Compound	Symmetry	System	Theory	Remark	Result
Ti3WCN	Imm2, orthorhombic	-	DFT-PBEsol	-	minimum optical phonon frequency ω_min at the Γ point (imaginary modes negative) 164.6 cm^-1; electron-phonon coupling constant λ 0.324; electron mean free path at 300 K 5.241 nm
Y3AsTe2	Immm	-	hybrid DFT (HSE06)	-	calculated E_g (with SOC) 0.00 eV
CsCeF5	P21/c	-	DFT (r2SCAN)	-	average QTAIM atomic volume of Cs 34.2 Å3; average QTAIM atomic volume of Ce 14.3 Å3; average QTAIM atomic volume of F 14.5 Å3
Zr5CSb3	P63/mcm	-	DFT (r2SCAN)	-	V_zz(C) -0.66 ×10²¹ V/m²; (V_xx − V_yy)/V_zz at the C site 0.00; V_zz(Sb) -15.1 ×10²¹ V/m²; (V_xx − V_yy)/V_zz at the Sb site 0.89; absolute value of eQV_zz/h at the antimony nucleus 198 MHz; highest ν_NQR(Sb) 53.4 MHz
a-O-La-Al (20 at.% La and 20 at.% Al, balance O)	-	substitutional W on the Al site, averaged over sites	hybrid DFT (HSE06)	this method missed its lab check; a learned potential made the glass	vertical defect level above E_v, charge state +3 to +2 4.00 eV; vertical charge transition level below the CBM, charge +3 to +2 1.27 eV; vertical defect level above E_v, charge state +2 to +3 1.11 eV; vertical charge transition level below the CBM, charge +2 to +3 4.16 eV; vertical defect level above E_v, charge state +2 to +1 4.56 eV; vertical charge transition level below the CBM, charge +2 to +1 0.71 eV
BaHo2ZnO5	Pnma, orthorhombic	-	hybrid DFT (HSE06)	4f levels left out	calculated smallest direct gap 4.70 eV
Cu2IrGa	F-43m, cubic	-	DFT (r2SCAN)	elastically unstable	elastic tensor component C11 186 GPa; elastic tensor component C12 205 GPa; elastic tensor component C44 103 GPa
polar orthorhombic HfO2	-	Be_i migration, +2 charge state	CCSD(T) embedded in RPA+	this method missed its lab check	migration energy E_m parallel to [0 0 1] 0.88 eV